First-principles data

## GePt2Y2 in C2/c
r²SCAN results
number of 4d electrons per yttrium atom in filled states: 2.0
E_F-referenced center of mass of the occupied Y 4d partial DOS: -2.92 eV
number of 5d electrons per platinum atom in filled states: 9.0
E_F-referenced center of mass of the occupied Pt 5d partial DOS: -3.87 eV
number of 4s electrons per germanium atom in filled states: 1.4
E_F-referenced center of mass of the occupied Ge 4s partial DOS: -9.14 eV

## AuGaMgZn in R3m
r²SCAN results
number of 4p electrons per gallium atom in filled states: 3.3
E_F-referenced center of mass of the occupied Ga 4p partial DOS: -3.25 eV

## Cu2Mg8Pt in C2/m
r²SCAN results
number of 5d electrons per platinum atom in filled states: 9.5
E_F-referenced center of mass of the occupied Pt 5d partial DOS: -3.41 eV
number of 3d electrons per copper atom in filled states: 9.9
E_F-referenced center of mass of the occupied Cu 3d partial DOS: -3.20 eV

## Al2Ti3Zn2 in Immm
r²SCAN results
number of 3d electrons per titanium atom in filled states: 3.0
E_F-referenced center of mass of the occupied Ti 3d partial DOS: -1.30 eV
number of 3d electrons per zinc atom in filled states: 9.9
E_F-referenced center of mass of the occupied Zn 3d partial DOS: -7.49 eV
number of 3p electrons per aluminum atom in filled states: 2.8
E_F-referenced center of mass of the occupied Al 3p partial DOS: -2.83 eV

## PRuTi in Pnma
r²SCAN results
number of 3d electrons per titanium atom in filled states: 2.9
E_F-referenced center of mass of the occupied Ti 3d partial DOS: -2.27 eV
number of 4d electrons per ruthenium atom in filled states: 7.3
E_F-referenced center of mass of the occupied Ru 4d partial DOS: -3.12 eV
number of 3p electrons per phosphorus atom in filled states: 3.6
E_F-referenced center of mass of the occupied P 3p partial DOS: -5.24 eV

## CH2N6O2 in P-1
r2SCAN+rVV10 results
number of 2p electrons per carbon atom in filled states: 1.9
occupied C 2p band center relative to the valence band maximum: -6.77 eV
number of 1s electrons per hydrogen atom in filled states: 0.5
occupied H 1s band center relative to the valence band maximum: -7.34 eV
number of 2p electrons per oxygen atom in filled states: 4.4
occupied O 2p band center relative to the valence band maximum: -2.64 eV

## C17H16INO2 in P21
r2SCAN+rVV10 results
number of 2p electrons per nitrogen atom in filled states: 3.7
occupied N 2p band center relative to the valence band maximum: -5.84 eV
number of 5p electrons per iodine atom in filled states: 5.0
occupied I 5p band center relative to the valence band maximum: -1.66 eV

## tetragonal BiLaOS2
r2SCAN+rVV10 results
number of 6p electrons per bismuth atom in filled states: 2.0
occupied Bi 6p band center relative to the valence band maximum: -3.35 eV
number of 2p electrons per oxygen atom in filled states: 4.7
occupied O 2p band center relative to the valence band maximum: -1.93 eV
number of 3p electrons per sulfur atom in filled states: 4.7
occupied S 3p band center relative to the valence band maximum: -1.90 eV

## HfIn5Zr6 in P2/m
r²SCAN results
number of 5p electrons per indium atom in filled states: 2.3
E_F-referenced center of mass of the occupied In 5p partial DOS: -2.53 eV

## CCsN5O2 in C2/c
r²SCAN results
number of 2p electrons per nitrogen atom in filled states: 3.0
occupied N 2p band center relative to the valence band maximum: -3.29 eV

## Ru2Ta3V in P4/mmm
r²SCAN results
number of 5d electrons per tantalum atom in filled states: 3.9
E_F-referenced center of mass of the occupied Ta 5d partial DOS: -3.03 eV
number of 3d electrons per vanadium atom in filled states: 4.0
E_F-referenced center of mass of the occupied V 3d partial DOS: -1.54 eV
number of 4d electrons per ruthenium atom in filled states: 7.3
E_F-referenced center of mass of the occupied Ru 4d partial DOS: -3.60 eV

## Hf4Fe4Ge7 in I4/mmm
r²SCAN results
number of 4p electrons per germanium atom in filled states: 3.0
E_F-referenced center of mass of the occupied Ge 4p partial DOS: -3.88 eV

## Ba5GaPd2 in I4/mcm
r²SCAN results
number of 5p electrons per barium atom in filled states: 6.0
E_F-referenced center of mass of the occupied Ba 5p partial DOS: -14.35 eV
number of 4d electrons per palladium atom in filled states: 9.7
E_F-referenced center of mass of the occupied Pd 4d partial DOS: -2.85 eV
number of 4s electrons per gallium atom in filled states: 1.7
E_F-referenced center of mass of the occupied Ga 4s partial DOS: -5.44 eV

## PbCl2-type barium chlorobromide
r2SCAN+rVV10 results
number of 5p electrons per barium atom in filled states: 6.0
occupied Ba 5p band center relative to the valence band maximum: -10.83 eV
number of 4p electrons per bromine atom in filled states: 5.8
occupied Br 4p band center relative to the valence band maximum: -0.95 eV
number of 3p electrons per chlorine atom in filled states: 5.8
occupied Cl 3p band center relative to the valence band maximum: -1.20 eV

## AlGa2Ta5 in I4/mcm
r²SCAN results
number of 5d electrons per tantalum atom in filled states: 4.0
E_F-referenced center of mass of the occupied Ta 5d partial DOS: -2.07 eV
number of 4s electrons per gallium atom in filled states: 1.1
E_F-referenced center of mass of the occupied Ga 4s partial DOS: -7.22 eV
number of 4p electrons per gallium atom in filled states: 2.5
E_F-referenced center of mass of the occupied Ga 4p partial DOS: -2.96 eV

## NiZn15 in P-6m2
r²SCAN results
number of 3d electrons per nickel atom in filled states: 9.1
E_F-referenced center of mass of the occupied Ni 3d partial DOS: -1.84 eV
number of 3d electrons per zinc atom in filled states: 10
E_F-referenced center of mass of the occupied Zn 3d partial DOS: -8.12 eV

## AgEuH6Ir in F-43m
r²SCAN results
number of 5d electrons per europium atom in filled states: 1.6
occupied Eu 5d band center relative to the valence band maximum: -5.31 eV
number of 4f electrons per europium atom in filled states: 6.9
occupied Eu 4f band center relative to the valence band maximum: -0.06 eV
number of 5d electrons per iridium atom in filled states: 8.0
occupied Ir 5d band center relative to the valence band maximum: -4.76 eV

## Bi2Sb3TeY6 in C2/m
r2SCAN+rVV10 results
number of 4d electrons per yttrium atom in filled states: 2.0
number of 6s electrons per bismuth atom in filled states: 1.6
E_F-referenced center of mass of the occupied Bi 6s partial DOS: -11.18 eV
number of 6p electrons per bismuth atom in filled states: 3.9
E_F-referenced center of mass of the occupied Bi 6p partial DOS: -2.56 eV
number of 5s electrons per antimony atom in filled states: 1.5

## BIrNSr in P4/nmm
r²SCAN results
number of 5d electrons per iridium atom in filled states: 8.0
E_F-referenced center of mass of the occupied Ir 5d partial DOS: -2.66 eV
number of 2p electrons per boron atom in filled states: 2.1
E_F-referenced center of mass of the occupied B 2p partial DOS: -4.46 eV
number of 2p electrons per nitrogen atom in filled states: 4.4
E_F-referenced center of mass of the occupied N 2p partial DOS: -2.61 eV

## Pt3Sr2 in Cmce
r²SCAN results
number of 5d electrons per platinum atom in filled states: 9.3
E_F-referenced center of mass of the occupied Pt 5d partial DOS: -3.02 eV

## Hf2PdPt in Pmn21
r²SCAN results
number of 5d electrons per hafnium atom in filled states: 2.9
E_F-referenced center of mass of the occupied Hf 5d partial DOS: -2.78 eV
number of 4d electrons per palladium atom in filled states: 9.1
E_F-referenced center of mass of the occupied Pd 4d partial DOS: -4.09 eV
number of 5d electrons per platinum atom in filled states: 8.8
E_F-referenced center of mass of the occupied Pt 5d partial DOS: -4.33 eV

## Au3Bi2Ga2 in C2/m
r²SCAN results
number of 5d electrons per gold atom in filled states: 9.6
E_F-referenced center of mass of the occupied Au 5d partial DOS: -5.16 eV
number of 4s electrons per gallium atom in filled states: 1.4
E_F-referenced center of mass of the occupied Ga 4s partial DOS: -6.45 eV
number of 4p electrons per gallium atom in filled states: 2.1
E_F-referenced center of mass of the occupied Ga 4p partial DOS: -3.94 eV

## CuCd2(PO4)2 in P-1
r2SCAN+U results
number of 3d electrons per copper atom in filled states: 9.2
occupied Cu 3d band center relative to the valence band maximum: -3.40 eV
number of 4d electrons per cadmium atom in filled states: 9.9
occupied Cd 4d band center relative to the valence band maximum: -6.34 eV
number of 3p electrons per phosphorus atom in filled states: 1.0
occupied P 3p band center relative to the valence band maximum: -5.25 eV

## Nb2TaZr in Fm-3m
r²SCAN results
number of 4d electrons per zirconium atom in filled states: 3.1
E_F-referenced center of mass of the occupied Zr 4d partial DOS: -1.60 eV
number of 5d electrons per tantalum atom in filled states: 3.9
E_F-referenced center of mass of the occupied Ta 5d partial DOS: -1.52 eV
number of 4d electrons per niobium atom in filled states: 4.3
E_F-referenced center of mass of the occupied Nb 4d partial DOS: -1.54 eV